Calculated properties

compound	symmetry	theory	result
In2OY4	I4/mmm, #139	r2SCAN+rVV10	unit cell volume 348.9 Å³; number of atoms in the cell 14
Nb2TaW	F-43m, #216	PBEsol	unit cell volume (Z = 4) 271.4 Å³